According to r2SCAN+D3, amorphous As40Te38.4Se21.6 (remark: a learned potential made the glass) has a calculated electronic band gap ignoring tail states of 1.18 eV.
At the HSE06 level, a-Ge0.2As0.37Te0.138Se0.292 (remark: a learned potential made the glass) shows a calculated electronic band gap ignoring tail states of 1.712 eV.